GaCoPt2 (space group I4/mmm) by DFT-r2SCAN -> shear modulus μ 81.3 GPa, Young's modulus of elasticity 216 GPa, Poisson's ratio σ 0.33, mass per unit volume 15.4 g/cm³, hydrostatic bulk modulus 213 GPa, universal elastic anisotropy index 0.50
KRbTeO3 (space group P-3) by r²SCAN+SOC -> spin-splitting energy ΔE (VB) 0.00 meV, VB spin-splitting coefficient α 0.00 eV Å, energy separation of the spin-split conduction bands 0.00 meV, k-linear conduction-band spin-splitting coefficient 0.00 eV Å
Bi2Sb2STe5 (space group P2/m), +1.5% (001) biaxial strain, out-of-plane dimension fixed by HSE06+D3 -> mean distance to the closest neighbouring atom 3.010 Å, shortest Bi–neighbor distance in the first coordination shell 3.042 Å, maximum distance from Bi to its first-shell neighbors 3.187 Å
Na2PtO2 (011)/InGaAs2 (100) [zincblende (110)] interface by r²SCAN+rVV10 with HSE06 band edges -> valence-band offset (Na2PtO2 minus InGaAs2) 0.14 eV, conduction-band offset (Na2PtO2 minus InGaAs2) 2.77 eV